DFT results

CH3N3O2Se in P-1 (P = 8 GPa) was studied in r2SCAN+D3(BJ), where its longest distance from N to its first shell of neighbours equals 1.227 Å and its change in volume equals -20.88 %.
Zr4N3 in Cmmm (biaxially strained by +1.2% in the (001) plane) was studied in r2SCAN, where its longest distance from N to its first shell of neighbours equals 2.320 Å and its strain normal to the (001) plane equals -0.801 %.